{"compound": "BaCu2In", "space_group": "No. 166", "method": "r²SCAN", "B_0 [GPa]": 49}
{"compound": "Mg5In4Sn", "space_group": "P4/mmm", "method": "r²SCAN", "CIELAB lightness L*": 93, "CIELAB a*": -2, "CIE b*": 1, "CIE 1976 a,b chroma": 2}
{"compound": "W3O8", "space_group": "P2/c", "method": "r²SCAN+U", "magnetization M [μ_B/atom]": 0.0}
{"compound": "ScAl7N8", "space_group": "No. 8", "method": "r²SCAN", "hull distance [meV/atom]": 84, "atomisation energy per atom [eV atom⁻¹]": 5.83, "mass per unit volume [g/cc]": 3.30}
{"compound": "TaRuP", "space_group": "No. 62", "method": "r²SCAN", "shortest Ru–P bond length [Å]": 2.36, "shortest Ta–P bond length [Å]": 2.62}
{"compound": "YHf4S8", "space_group": "No. 166", "method": "r²SCAN", "calculated band-gap energy [eV]": 0.0}
{"compound": "La3Pt7B2", "space_group": "No. 166", "method": "r²SCAN", "imaginary part of the interband dielectric function at 3 eV": 15, "imaginary part of the interband dielectric function at 5 eV": 8.3}
{"compound": "InCrWO6", "space_group": "No. 163", "method": "r²SCAN+U", "magnitude of the spin contribution to the chromium magnetic moment in the presence of SOC [μ_B]": 2.41}
{"compound": "K3LiIrO4", "space_group": "No. 15", "method": "r²SCAN", "principal component of the electric field gradient at the lithium site [×10²¹ V/m²]": -0.103, "quadrupole asymmetry parameter for lithium": 0.66, "modulus of the lithium nuclear quadrupole coupling e²Qq/h [MHz]": 0.100, "Li NQR frequency ν_NQR (highest line) [MHz]": 0.053}
{"compound": "RhSbAs", "space_group": "No. 14", "method": "r²SCAN", "V/N [Å³ per atom]": 20}
{"compound": "La2Rh5Ga4", "space_group": "No. 69", "method": "r²SCAN", "R at λ = 450 nm [%]": 51, "R at λ = 550 nm [%]": 52, "R at λ = 633 nm [%]": 56, "R at λ = 650 nm [%]": 57}
{"compound": "CsCuC2", "space_group": "No. 131", "method": "r²SCAN", "⟨V_Bader⟩(Cs) [Å3]": 42.7, "⟨V_Bader⟩(Cu) [Å3]": 29.8, "⟨V_Bader⟩(C) [Å3]": 19.1}